NiRb₃O₂ in P4₁2₁2; r2SCAN; volume magnetization μ_0M 0.081 T